Calculated properties

Calculations on SrSb2 (Pnma, no. 62) with r2SCAN+rVV10 yield a ⟨V_Bader⟩(Sr) of 20.4 Å³ and a ⟨V_Bader⟩(Sb) of 37.8 Å³.
With r2SCAN, we obtain for Ba2MgGa3 (Cm) a ⟨V_Bader⟩(Ba) of 29.1 Å³, a ⟨V_Bader⟩(Mg) of 11.5 Å³ and a ⟨V_Bader⟩(Ga) of 32.1 Å³.
With r2SCAN+U, we obtain for FrCoVF6 (C2/m) a ⟨V_Bader⟩(Fr) of 41.3 Å³, a ⟨V_Bader⟩(Co) of 9.1 Å³, a ⟨V_Bader⟩(V) of 7.7 Å³ and a ⟨V_Bader⟩(F) of 14.4 Å³.
Calculations on ordered Cs1.5Rb0.5ZnSn (Pm, no. 6) with r2SCAN yield a ⟨V_Bader⟩(Cs) of 44.2 Å³, a ⟨V_Bader⟩(Rb) of 34.5 Å³, a ⟨V_Bader⟩(Zn) of 32.2 Å³ and a ⟨V_Bader⟩(Sn) of 56.2 Å³.
Calculations on Ti2NbGe (P4/mmm) with r2SCAN yield a ⟨V_Bader⟩(Ti) of 11.7 Å³, a ⟨V_Bader⟩(Nb) of 20.7 Å³ and a ⟨V_Bader⟩(Ge) of 21.3 Å³.
Calculations on C22H12S4 (P-1, no. 2) with r2SCAN+rVV10 yield a ⟨V_Bader⟩(C) of 10.6 Å³, a ⟨V_Bader⟩(H) of 6.3 Å³ and a ⟨V_Bader⟩(S) of 23.4 Å³.
With r2SCAN, we obtain for SrNi2AsP (I4mm, no. 107) a ⟨V_Bader⟩(Sr) of 18.2 Å³, a ⟨V_Bader⟩(Ni) of 12.8 Å³, a ⟨V_Bader⟩(As) of 23.0 Å³ and a ⟨V_Bader⟩(P) of 20.8 Å³.
With r2SCAN, we obtain for CoPd5Cu2 (I4/mmm, no. 139) a ⟨V_Bader⟩(Co) of 11.4 Å³, a ⟨V_Bader⟩(Pd) of 15.4 Å³ and a ⟨V_Bader⟩(Cu) of 11.2 Å³.
Calculations on Ba3Au4Sn4 (Immm, no. 71) with r2SCAN yield a ⟨V_Bader⟩(Ba) of 28.1 Å³, a ⟨V_Bader⟩(Au) of 30.9 Å³ and a ⟨V_Bader⟩(Sn) of 28.4 Å³.
With r2SCAN+rVV10, we obtain for Ba2Pd4Bi3Sb (P-4m2, no. 115) a ⟨V_Bader⟩(Ba) of 26.8 Å³, a ⟨V_Bader⟩(Pd) of 22.9 Å³, a ⟨V_Bader⟩(Bi) of 27.9 Å³ and a ⟨V_Bader⟩(Sb) of 27.1 Å³.
With r2SCAN, we obtain for Ba2PdPt4Ge3 (P-4m2) a ⟨V_Bader⟩(Ba) of 23.3 Å³, a ⟨V_Bader⟩(Pd) of 18.7 Å³, a ⟨V_Bader⟩(Pt) of 23.5 Å³ and a ⟨V_Bader⟩(Ge) of 16.5 Å³.
With r2SCAN+U+rVV10, we obtain for RbTlMn2Br8 (P-3) a ⟨V_Bader⟩(Rb) of 31.7 Å³, a ⟨V_Bader⟩(Tl) of 19.6 Å³, a ⟨V_Bader⟩(Mn) of 15.1 Å³ and a ⟨V_Bader⟩(Br) of 37.7 Å³.
With r2SCAN, we obtain for Sr2Rh3PtSn4 (P-4m2) a ⟨V_Bader⟩(Sr) of 18.9 Å³, a ⟨V_Bader⟩(Rh) of 24.1 Å³, a ⟨V_Bader⟩(Pt) of 25.7 Å³ and a ⟨V_Bader⟩(Sn) of 22.3 Å³.
Calculations on Cs2Pa2PuTe6 (C2/m) with r2SCAN+rVV10 yield a ⟨V_Bader⟩(Cs) of 40.9 Å³, a ⟨V_Bader⟩(Pa) of 23.9 Å³, a ⟨V_Bader⟩(Pu) of 24.4 Å³ and a ⟨V_Bader⟩(Te) of 49.6 Å³.
With r2SCAN, we obtain for La3Ni2Rh4 (P-1) a ⟨V_Bader⟩(La) of 19.3 Å³, a ⟨V_Bader⟩(Ni) of 14.2 Å³ and a ⟨V_Bader⟩(Rh) of 18.5 Å³.
With r2SCAN+rVV10, we obtain for C6H4S4 (P21/c) a ⟨V_Bader⟩(C) of 11.3 Å³, a ⟨V_Bader⟩(H) of 6.5 Å³ and a ⟨V_Bader⟩(S) of 23.7 Å³.
Calculations on La6Al3S14 (P3, no. 143) with r2SCAN yield a ⟨V_Bader⟩(La) of 20.7 Å³, a ⟨V_Bader⟩(Al) of 4.9 Å³ and a ⟨V_Bader⟩(S) of 28.7 Å³.
With r2SCAN, we obtain for Rh2CoGa (P4/mmm, no. 123) a ⟨V_Bader⟩(Rh) of 16.0 Å³, a ⟨V_Bader⟩(Co) of 10.3 Å³ and a ⟨V_Bader⟩(Ga) of 10.8 Å³.
Calculations on MnTiO4 (I-4m2, no. 119) with r2SCAN+U yield a ⟨V_Bader⟩(Mn) of 6.7 Å³, a ⟨V_Bader⟩(Ti) of 6.8 Å³ and a ⟨V_Bader⟩(O) of 13.0 Å³.
With r2SCAN+rVV10, we obtain for Cs2Rb3H5 (C2/m) a ⟨V_Bader⟩(Cs) of 43.2 Å³, a ⟨V_Bader⟩(Rb) of 31.5 Å³ and a ⟨V_Bader⟩(H) of 20.5 Å³.
With r2SCAN, we obtain for Y2Fe5Ni3B2 (P6mm, no. 183) a ⟨V_Bader⟩(Y) of 14.3 Å³, a ⟨V_Bader⟩(Fe) of 13.5 Å³, a ⟨V_Bader⟩(Ni) of 13.4 Å³ and a ⟨V_Bader⟩(B) of 9.1 Å³.
With r2SCAN, we obtain for Y6PtSe2S3 (C2/m, no. 12) a ⟨V_Bader⟩(Y) of 15.5 Å³, a ⟨V_Bader⟩(Pt) of 34.7 Å³, a ⟨V_Bader⟩(Se) of 30.9 Å³ and a ⟨V_Bader⟩(S) of 28.0 Å³.
With r2SCAN, we obtain for Mg2Sn9O13 (C2/m, no. 12) a ⟨V_Bader⟩(Mg) of 4.8 Å³, a ⟨V_Bader⟩(Sn) of 18.9 Å³ and a ⟨V_Bader⟩(O) of 14.1 Å³.
With r2SCAN, we obtain for CaTiRuO6 (P-3) a ⟨V_Bader⟩(Ca) of 12.2 Å³, a ⟨V_Bader⟩(Ti) of 6.9 Å³, a ⟨V_Bader⟩(Ru) of 9.3 Å³ and a ⟨V_Bader⟩(O) of 14.0 Å³.